Simulation summary

formula & symmetry & functional & cell volume [Å³] & number of formula units Z \\
\hline
Zn$_4$Hg$_4$S$_4$TeSe$_3$ & P3m1 & Stillinger-Weber (force field) & 394.8 & 1 \\